Formula, Space group, Theory, Result
Ni4Cu4Zn, I4/mmm, r2SCAN, absolute value of eQV_zz/h at the zinc nucleus 3.98 MHz; highest pure quadrupole resonance frequency of zinc 1.19 MHz
CsMo3Te3, P63/m, r2SCAN+rVV10, absolute value of eQV_zz/h at the molybdenum nucleus 3.66 MHz; highest pure quadrupole resonance frequency of molybdenum 1.06 MHz; zz component of the Te electric-field-gradient tensor in its principal axis system -18.1 ×10²¹ V/m²; Te-site field-gradient asymmetry parameter 0.74